DFT results

1. Cd3ZnS4 in P-43m, electrons: r2SCAN + SOC Seebeck coefficient at 600 K (doping 1e+18 per cm³) -357 μV/K, Seebeck coefficient at 600 K (doping 1e+19 per cm³) -173 μV/K, Seebeck coefficient at 600 K (doping 1e+20 per cm³) -55 μV/K
2. Zr4IrCu3 in R-3m: r2SCAN meta-GGA mean Bader basin volume (Zr) 14.7 Å³, mean Bader basin volume (Ir) 26.7 Å³, mean Bader basin volume (Cu) 18.0 Å³
3. CoAl2TeO8 in Cmmm: r2SCAN+U hole mass (along b) 1.4 m_e, hole mass (along a) 1.6 m_e, hole mass (along c) 1.8 m_e
4. NbNiGa in F-43m, for T = 600 K: r2SCAN meta-GGA lattice thermal conductivity 14 W/(m K), isotopically pure lattice thermal conductivity 14 W/(m K), lattice thermal conductivity in 100 nm grains 9.8 W/(m K), lattice thermal diffusivity 5.3 mm²/s, isochoric heat capacity 2.61 MJ/(m³ K), heat capacity weighted anharmonic linewidth percent of frequency 1.1
5. PdPtAg in P3m1: r2SCAN meta-GGA electrons per atom (filled shells, Pd 4d) 9.3, band centre from the Fermi level (filled shells, Pd 4d) -2.25 eV, electrons per atom (filled shells, Pt 5d) 9.0, band centre from the Fermi level (filled shells, Pt 5d) -2.86 eV, electrons per atom (filled shells, Ag 4d) 9.8, band centre from the Fermi level (filled shells, Ag 4d) -4.36 eV
6. barium hexafluorostannate (14-50) in R-3, terminated by F (out of BaSnF2), with a half-occupied layer of F, a half-occupied layer of F, BaSnF (out of BaSnF2) and 2 F beneath, from the bulk band edges: HSE06 hybrid DFT surface ionization energy 11.2 eV
7. Fr2BaAm2O7 in I4/mmm: r2SCAN meta-GGA electron density of states mass 20 m_e, effective density of conduction states at 300 K 2.3e+21 per cm³, distance to the next conduction band of its spin 0.00 eV, hole mass 4.6 m_e, hole density of states mass 9.6 m_e, effective density of valence states at 300 K 7.4e+20 per cm³
8. Sc2InSe in P63/mmc: DFT-LDA formation energy -1.1 eV/atom